{"compound": "MgCuPCl", "space_group": "Pmm2", "method": "GGA-PBE", "volume of the conventional unit cell (4 atoms) [Å³]": 91.42}
{"compound": "W", "space_group": "Im-3m", "method": "GGA-PBE", "conventional cell volume (2 atoms) [Å³]": 32.26, "volume per atom [Å³]": 16.13}